First-principles data

Mg2TiHg (space group P4/mmm) was studied in SG4, where its unit cell volume (Z = 1) equals 75.49 Å³ and its volume per atom equals 18.87 Å³. HfPdCuGa2 (space group I-4m2) was studied in HSE12s+SOC, where its unit-cell volume equals 161.7 Å³ and its number of formula units Z equals 2.